When MnCoSi in P-62m (double counting: fixed, kelvin: 600) is calculated with PBEsol+DMFT at 600 K with a fixed double counting, the relative DMFT spectral weight of the magnetic ions at the poorer gap edge (taken as 0 for no gap or a gap set by a wide band) is 0.0 %.
When AlN2Y in P3m1 (P = 3 GPa) is calculated with PET-OMAD-S (machine-learned potential), the mean atomic volume is 13.8 Å³ per atom.